First-principles data

According to SCAN, rock-salt NbN has a unit cell volume (8 atoms) of 87.45 Å³ and a volume per atom of 10.93 Å³. According to r²SCAN+U, rhombohedral LiCrF6 in R-3, no. 148 has a cell volume (hexagonal axes) of 278.2 Å³ and a number of atoms in the cell of 24. At the PET-MAD-S 1.6 (machine-learned potential) level, Pt2Cu3 in I4/mmm shows a cell volume V of 131.3 Å³ and a number of atoms in the cell of 10. At the DFT (LDA) level, trigonal LiAsO2 in P3m1, no. 156 shows a cell volume of 50.72 Å³ and a number of formula units Z of 1. According to DFT (r2SCAN), monoclinic LaY2N3 in C2/m, no. 12 has a volume of the unit cell of 383.3 Å³ and a number of atoms in the cell of 24. According to DFT (r2SCAN), triclinic Sc23MoTeSe23S24 in P1, no. 1 has a cell volume (72 atoms) of 1553 Å³ and a volume per atom of 21.57 Å³. According to r²SCAN+rVV10, triclinic ordered GeSe0.25S0.75 in P-1, no. 2 has a volume of the unit cell (16 atoms) of 348.2 Å³. According to PBE+U, cubic CaNi3Mn4O12 in Im-3, no. 204 has a volume of the conventional unit cell of 392.8 Å³ and a number of formula units Z of 2. At the DFT (r2SCAN) level, rhombohedral Nb4Re in R-3m, no. 166 shows a volume of the unit cell (hexagonal axes) of 257.4 Å³ and a number of formula units Z of 3. According to r²SCAN+rVV10, monoclinic Cs3FeS5 in C2/m, no. 12 has a unit-cell volume of 1165 Å³ and a number of formula units Z of 4. At the DFT (r2SCAN) level, monoclinic Sc4ZrNb5InC8 in P2/m, no. 10 shows a cell volume V of 272.3 Å³ and a number of atoms in the cell of 19. According to DFT (r2SCAN), monoclinic WTa5Nb in Cm, no. 8 has a cell volume V (Z = 2) of 248.1 Å³. At the hybrid DFT (HSE06) level, orthorhombic CaSnO3 in Pnma, no. 62 shows a cell volume V (20 atoms) of 246.6 Å³. At the DFT (r2SCAN) level, tetragonal Si2SeS3 in I4_1/acd, no. 142 shows a conventional cell volume of 2401 Å³, a number of formula units Z of 16 and a volume per atom of 25.01 Å³. According to DFT (r2SCAN), hexagonal NiAl2 in P-62m, no. 189 has a cell volume V (9 atoms) of 118.0 Å³. At the DFT (r2SCAN) level, orthorhombic ZnSn5Se6 in Cmm2, no. 35 shows a volume of the conventional unit cell of 671.5 Å³, a number of formula units Z of 2 and a volume per atom of 27.98 Å³. At the PET-OMat-S (machine-learned potential) level, trigonal In2AuSn2 in P3m1, no. 156 shows a volume of the conventional unit cell (5 atoms) of 136.4 Å³. According to DFT (r2SCAN), tetragonal ZrTi2Ni3As in P4/nmm, no. 129 has a volume of the conventional unit cell (Z = 2) of 199.5 Å³. According to PET-OMAD-S (machine-learned potential), hexagonal WO3 in P6/mmm, no. 191 has a unit cell volume (Z = 3) of 180.6 Å³. At the DFT (r2SCAN) level, monoclinic Ba4SrAu4 in C2/m, no. 12 shows a unit cell volume of 719.6 Å³ and a number of formula units Z of 2. At the hybrid DFT (HSE06) level, tetragonal BaYNO in P4/mmm, no. 123 shows a unit cell volume of 71.72 Å³, a number of atoms in the cell of 4 and a volume per atom of 17.93 Å³. According to SOGGA, tetragonal ordered AlP0.6As0.4 in I-4m2, no. 119 has a unit cell volume of 425.3 Å³, a number of atoms in the cell of 20 and a volume per atom of 21.27 Å³. At the DFT (r2SCAN) level, rhombohedral ScRhS3 in R-3, no. 148 shows a conventional cell volume (hexagonal axes) of 1179 Å³ and a number of atoms in the cell of 60. According to TM, hexagonal TiS in P-6m2, no. 187 has a unit cell volume of 29.29 Å³ and a number of formula units Z of 1.